Calculated properties

trigonal H2CdO2 (P-3m1, #164) was studied in PBE+D3(BJ), where its unit cell dimension a equals 3.556 angstrom, its c lattice constant equals 4.593 angstrom, its crystal density equals 4.833 g/cm3 and its average nearest-neighbor distance equals 1.253 angstrom. Experimentally, H2CdO2 (P-3m1) has a = 3.475, c = 4.67 Å and a density of 4.79 g/cm³ (given as specific gravity).

monoclinic BeIn2I4 (P2_1, #4) was studied in r²SCAN+rVV10, where its incompressibility equals 14 GPa.

orthorhombic MnS2 (Pnnm, #58) was studied in r²SCAN+rVV10, where its crystal density equals 3.56 g/cm3, its ΔE vs. competing phases equals 88 meV per atom, its E_coh equals 3.91 eV per atom and its density of states at the Fermi energy equals 0.03 per eV per atom. When MnS2 (hauerite, Pa-3) is measured, the density is 3.47 g/cm³ (natural mineral, specific gravity, 2.62% Fe).

triclinic Cs2Ag2Cr3O11 (P1, #1) was studied in r²SCAN+U, where its net magnetic moment μ equals 0.0 μB/atom.